Simulation summary

Formula; Space group; Case; Theory; Remark; Result
Sr2MgH6; #164; H_i; r²SCAN with HSE06 band edges; -; "transition level (+1/-1) above Ev 2.46 eV; transition level (+1/-1) below Ec 1.27 eV"
Na3GeS3; #14; -; r2SCAN; -; "minimum Ge–S interatomic distance 2.21 Å; minimum Na–S interatomic distance 2.78 Å"
K4La3BiO8; #166; -; r2SCAN; -; "electron eff. mass (ab plane) 2.9 m_e; effective mass of electrons along the crystallographic c axis 1.9 m_e"
Pd2Cu3Au3; #71; -; r2SCAN; -; "plasma frequency 6.29 eV; square root of the mean-square Fermi velocity 7.83 ×10⁵ m/s; λ × ρ0 10.5 ×10⁻¹⁶ Ω m²; minimum unscreened plasma frequency 5.97 eV; largest intraband plasma frequency 6.57 eV; ρλ product along the best axis 9.82 ×10⁻¹⁶ Ω m²"
AlTiVO6; P42nm; -; r2SCAN; "has imaginary modes; without LO-TO splitting"; highest phonon wavenumber at q = 0 (without LO–TO splitting) 839 cm⁻¹
MgCu4P2; #166; -; r2SCAN; -; formation energy -0.21 eV atom⁻¹
LaCo2Ru; #166; -; r2SCAN; -; resistivity–mean free path product along the worst axis 77.1 ×10⁻¹⁶ Ω m²
Ba3NSe; #15; -; r²SCAN+rVV10; -; "elastic modulus c44 9.3 GPa; elastic modulus c55 13.7 GPa; elastic modulus c66 13.1 GPa; elastic modulus c15 -2.2 GPa; elastic modulus c25 -1.3 GPa; elastic modulus c35 -7.3 GPa"
C20H28Cl2CoN8O12; #2; -; r²SCAN+rVV10; -; "minimum O–H interatomic distance 0.98 Å; minimum C–H interatomic distance 1.08 Å; minimum N–N interatomic distance 1.31 Å; minimum C–N interatomic distance 1.34 Å; minimum O–Cl interatomic distance 1.44 Å; minimum Co–O interatomic distance 2.06 Å"
pyrite-type RuS2; #205; Cl_S; HSE06; -; "donor level (+1/0) above Ev 1.37 eV; donor level (+1/0) below Ec 0.37 eV"
Ni6Ga2H; Fm-3m; -; r2SCAN; -; "intensity reflection coefficient at 450 nm 59 %; intensity reflection coefficient at 550 nm 71 %; intensity reflection coefficient at 633 nm 70 %; intensity reflection coefficient at 650 nm 71 %"
Ca8In2Ga; C2/m; -; r2SCAN; -; "log-log slope of magnetic moment versus volume 1.09; modulus of hydrostatic compression 27.2 GPa"
CaMgGe; #62; -; r²SCAN shifted to the HSE06 gap; -; "calculated optical absorption onset relative to Eg 0.80 eV; direct-transition absorption onset at α = 10 × 10⁴ cm⁻¹ 1.60 eV; α_direct at λ = 589 nm 59 per μm; η_max of an ideal 0.5 μm thick solar cell (direct transitions only) 3.1 %"
Nb2CrMn5B2; P4/mbm; -; r2SCAN; -; "G-modulus 117 GPa; modulus of elasticity in tension 270 GPa; Poisson's ratio 0.16; crystal density 7.53 g cm⁻³; modulus of hydrostatic compression 129 GPa; universal anisotropy index A^U 0.51"
Mg2SnBi; #123; -; r²SCAN+rVV10; -; "absorptive part of the interband relative permittivity at 0.5 eV 37; absorptive part of the interband relative permittivity at 0.75 eV 18; absorptive part of the interband relative permittivity at 1 eV 10; absorptive part of the interband relative permittivity at 1.25 eV 8.0; absorptive part of the interband relative permittivity at 1.5 eV 4.7; absorptive part of the interband relative permittivity at 2 eV 4.7"
Au (111)/YVO4 (100) interface; -; -; r²SCAN+rVV10; this method failed a lab check: a work of adhesion's change between two substrates; "interfacial work of separation 0.570 J m⁻²; Wad (capped at 2γ_metal) 0.575 J m⁻²; wetting angle 122 degrees"
AgAuSn; I4mm; -; r²SCAN+rVV10; doubtful: it includes the strain energy of another functional's geometry; formation energy -0.04 eV atom⁻¹
Y2ZrCo2; #71; -; r2SCAN; -; "plasma frequency 2.71 eV; square root of the mean-square Fermi velocity 2.63 ×10⁵ m/s; λ × ρ0 19.3 ×10⁻¹⁶ Ω m²; minimum unscreened plasma frequency 1.74 eV; largest intraband plasma frequency 3.34 eV; ρλ product along the best axis 12.9 ×10⁻¹⁶ Ω m²"
Rh7B3; #186; -; r2SCAN; -; "elastic modulus c11 386 GPa; elastic modulus c12 201 GPa; elastic modulus c13 201 GPa; elastic modulus c33 348 GPa; elastic modulus c44 47.3 GPa"
TaPtSi; #62; -; r2SCAN; -; "average Bader volume of Ta 14.0 Å^3; average Bader volume of Pt 19.8 Å^3; average Bader volume of Si 11.4 Å^3"
CrMnFeAl; R3m; -; r2SCAN; -; "Vzz(Cr) 2.39 ×10²¹ V/m²; ηQ(Cr) 0.00; absolute value of eQV_zz/h at the chromium nucleus 8.68 MHz; highest NQR transition frequency for Cr 4.34 MHz; Vzz(Mn) 1.11 ×10²¹ V/m²; ηQ(Mn) 0.00"
MoTeSe on HfS2; -; -; r²SCAN+rVV10 with HSE06 band edges; this method failed a lab check: barrier for holes; VBM of HfS2 relative to MoTeSe -1.058 eV
BaSrSb2; #189; -; r²SCAN+rVV10; -; "in-plane (ab) hole effective mass 0.77 m_e; hole effective mass along [001] 0.43 m_e"
Li2RaGeSe4; #121; -; HSE06; -; frequency of the lowest Γ-point optical mode (negative values denote imaginary frequencies) 55.65 cm⁻¹